Calculated properties

With r2SCAN and r2SCAN+rVV10, we obtain for K₃WO(SH)S₃ in Pmn2₁, No. 31 an electronic permittivity of 3.37, an ionic permittivity of 2.56, a refractive index of 1.84, a birefringence of 0.108, a reflectance below the gap of 0.087 and an electronic polarisability of 25.5 Å³ per formula unit.

Calculations on a (110) slab of Pd₄P in I4₁/a, No. 88 (7.2 Å thick film) with LDA (remark: doubtful: it includes the strain energy of another functional's geometry) yield a surface energy of 1.70 J/m2.

Calculations on YScIr in C2/m with r2SCAN yield a colour CIELAB (L*) of 72, a colour CIELAB (a*) of 13, a colour CIELAB (b*) of 5 and a colour CIELAB (C*) of 14.

With r2SCAN+rVV10, we obtain for BaIn₂Te₂Se₂ in Cccm, No. 66 an electron density of states mass of 0.66 m_e, an effective density of conduction states at 300 K of 1.3e+19 per cm³, a distance to the next conduction band of 0.64 eV, a hole mass of 0.88 m_e, a hole density of states mass of 1.8 m_e and an effective density of valence states at 300 K of 5.8e+19 per cm³.

Calculations on MgGa₂GeN₄ in Cmc2₁, No. 36 with r2SCAN yield a magnetic moment of 0.00 μB/atom.

Calculations on RbSc₅Te₄Se₄ in Cm, No. 8 (+2.4% isotropic strain within the (001) plane) with HSE06 yield a computed smallest direct gap of 1.663 eV.

With r2SCAN + SOC, we obtain for hole carriers in orpiment (arsenic trisulfide) in P2₁/c, No. 14 a Seebeck coefficient at 600 K (doping 1e+18 per cm³) of 660 μV/K, a Seebeck coefficient at 600 K (doping 1e+19 per cm³) of 462 μV/K, a Seebeck coefficient at 600 K (doping 1e+20 per cm³) of 267 μV/K and a Seebeck coefficient at 600 K (doping 1e+21 per cm³) of 101 μV/K.

Calculations on Na₃NpO₄(OH)₂ in Fdd2, No. 43 with r2SCAN + SOC (remark: The undoped crystal's own electrons and holes change the coefficient by 10 μV/K or more up to 10¹⁸ per cm³ at 900 K, and the second set's often at heavier doping and lower temperature too. Those values hang on the gap, and on giving electrons and holes the same relaxation time. r2SCAN usually makes a gap too narrow. HSE06 gives these bands a gap of 3.14 eV; The holes are so heavy that they may hop rather than move in bands, which the calculation assumes) yield a undoped Seebeck coefficient (900 K) of 784 μV/K.